With r2SCAN+rVV10, we obtain for TiGe2(111) deposited on HgCdTe2(100) [zincblende (110)] a minimum interfacial distance of 2.54 Å and an interfacial dipole energy of -0.16 eV.

Calculations on RuSe2(100) deposited on SiC(100) (F-43m) with r2SCAN+rVV10 yield a minimum interfacial distance of 1.96 Å and an interfacial dipole energy of -1.42 eV.

With r2SCAN+rVV10, we obtain for MgPd(100) deposited on As2Se3(010), lattice match 2 a minimum interfacial distance of 2.40 Å and an interfacial dipole energy of -0.272 eV.

With r2SCAN+rVV10, we obtain for Nb2AlC(0001) deposited on BiF3(010) a minimum interfacial distance of 2.05 Å and an interfacial dipole energy of 0.29 eV.

With r2SCAN+rVV10, we obtain for Fm-3m BaF2(110) on I-42d SiO2(100), fit 2 a minimum interfacial distance of 1.58 Å.

With r2SCAN+rVV10, we obtain for NiAl(110) deposited on MoO3(100) a minimum interfacial distance of 1.83 Å and an interfacial dipole energy of -1.71 eV.

Calculations on Fm-3m TiC(100) on I4/mmm Ba3In2O6(001) with r2SCAN+rVV10 yield a minimum interfacial distance of 1.97 Å and an interfacial dipole energy of 2.04 eV.

With r2SCAN+rVV10, we obtain for Pm-3m LaSn3(110) on R3m BaTiO3(11-20) a minimum interfacial distance of 2.32 Å and an interfacial dipole energy of -0.226 eV.

With r2SCAN+rVV10, we obtain for VTc(110) deposited on Si2CN4(100) a minimum interfacial distance of 2.05 Å and an interfacial dipole energy of -0.10 eV.

With r2SCAN+rVV10, we obtain for AlAsO4(01-12) deposited on SiO2(100) (I-42d), lattice match 2 a minimum interfacial distance of 1.59 Å.

With r2SCAN+rVV10, we obtain for ZrSi2(010) deposited on MgRh2O4(100) a minimum interfacial distance of 1.75 Å.

With r2SCAN+rVV10, we obtain for Fm-3m Ir(100) on P4/nmm WO3(001) a minimum interfacial distance of 2.04 Å and an interfacial dipole energy of -0.591 eV.

Calculations on I4/mmm Ba2SnO4(001) on Fd-3m Ge(100) with r2SCAN+rVV10 yield a minimum interfacial distance of 2.06 Å and an interfacial dipole energy of -3.99 eV.

With r2SCAN+rVV10, we obtain for FeNi3(100) deposited on InNbO4(010) a minimum interfacial distance of 1.94 Å and an interfacial dipole energy of 0.56 eV.

With r2SCAN+rVV10, we obtain for P3221 SiO2(10-10) on P63/mmc WS2(0001) a minimum interfacial distance of 2.45 Å.

Calculations on SiO2(100) (P41212) deposited on SrY2O4(001) with r2SCAN+rVV10 yield a minimum interfacial distance of 1.58 Å.

Calculations on Pm-3m RuAl(111) on I41/a CaMoO4(001) with r2SCAN+rVV10 yield a minimum interfacial distance of 1.88 Å and an interfacial dipole energy of 0.595 eV.

With r2SCAN+rVV10, we obtain for tetragonal MoO2(001) deposited on LaVO4(001) a minimum interfacial distance of 1.76 Å and an interfacial dipole energy of 0.62 eV.

Calculations on Ti(10-10) deposited on Si3Ge(210) [diamond structure (310)] with r2SCAN+rVV10 yield a minimum interfacial distance of 2.42 Å and an interfacial dipole energy of -0.62 eV.